ScSnF7 (P21) / r²SCAN / mean Bader charge (Sc) 2.32 e / mean Bader charge (Sn) 2.89 e / mean Bader charge (F) -0.74 e
Ag1 Ba2 Ge1 Si2 (Fmmm, #69) / r²SCAN / states at the Fermi level 0.17 per eV per atom
ordered Zr₀.₅Ti₀.₅O₂ (P2/c, #13) / r²SCAN / band edge's slope at 300 K (valence edge at a fixed lattice) 0.26 meV/K / band edge's zero point shift (valence edge at a fixed lattice) 234 meV / band edge's shift at 300 K (valence edge at a fixed lattice) 270 meV
Ir1 Mn1 O6 Ti1 (Cmm2, #35) / r²SCAN+U (remark: the magnetic order is undecided) / largest atomic moment 2.84 μB / magnetisation 0.20 T / size of the spin polarisation at Fermi level 8 % / lead of parallel spins over the best other order -3 meV per magnetic atom
Ba1 Ga1 Nd1 O4 (P2₁2₁2₁, #19), N_{O} defect, at (0.16, 0.75, 0.47), Wyckoff 4a / DD-RSH-CAM (remark: 4f levels left out) / transition level above valence band (+3/+2) 1.72 eV / transition level below conduction band (+3/+2) 5.02 eV / transition level above valence band (0/-1) 3.24 eV / transition level below conduction band (0/-1) 3.51 eV
Li2SrSnTe4 (I-42m) / r²SCAN+rVV10 / elongation of the equilibrium shape 1.21 / flatness of the equilibrium shape 1 / share of the equilibrium shape on its main form of face 33 % / mean surface energy of the equilibrium shape 0.424 J/m² / formation energy of a 5 nm particle -0.898 eV per atom / sphericity of the equilibrium shape 0.94
Ag2 Al7 Ca3 (R3̄m, #166) / r²SCAN / electron phonon coupling lambda 0.34 / three lowest branches share of lambda 11 % / superconducting temperature 0.00 K / superconducting temperature anisotropic 0.10 K / Sommerfeld coefficient with phonon enhancement 14 mJ/(K² mol of formula units) / states of both spins at Fermi level 0.37 per eV per atom
(101̄0) Br2 Cl1 Cs3 surface (P3̄m1, #164), film thickness 13.0 Å / PBEsol+D3(BJ) / surface ionization energy 4.55 eV
wakefieldite-(Nd) (neodymium vanadate), p-type transport / r²SCAN + SOC / highest power factor over relaxation time (300 K) 28 ×10¹⁰ W/(m K² s) / highest power factor over relaxation time (600 K) 50 ×10¹⁰ W/(m K² s) / highest power factor over relaxation time (900 K) 59 ×10¹⁰ W/(m K² s)
Co1 Cu6 S8 Sn1 (F4̄3m, #216) / r²SCAN / net moment 0.10 μB per atom
C₁₄H₁₁Br₂N (P2₁, #4) / HSE / computed band gap 3.54 eV
Be1 Cd1 P4 Si2 (I4̄, #82), p-type transport / r²SCAN + SOC / Seebeck coefficient at 300 K (doping 1e+18 per cm³) 508 μV/K / Seebeck coefficient at 300 K (doping 1e+19 per cm³) 316 μV/K / Seebeck coefficient at 300 K (doping 1e+20 per cm³) 152 μV/K / Seebeck coefficient at 300 K (doping 1e+21 per cm³) 74 μV/K
Bi2 I1 O4 Sm1 (P4/mmm, #123) / r²SCAN / bulk modulus 71 GPa
(100) cubic barium yttrium tantalate surface, O termination above 2 Ba, from the bulk band edges / r²SCAN / surface electron affinity 0.31 eV
Lu1 O4 Pa1 (C2/m, #12) / r²SCAN / computed band gap 3.07 eV
O2 Si1 Sn1 Sr6 (P4/mmm, #123), in the unit cell of Ca₆SnSiO₂ / r²SCAN / elastic constant C33 218.9 GPa / elastic constant C44 53.91 GPa / Poisson's ratio (Hill average) 0.260 / longitudinal speed of sound in a polycrystal 6.029 km/s / transverse speed of sound in a polycrystal 3.432 km/s / elastic Debye temperature 407.4 K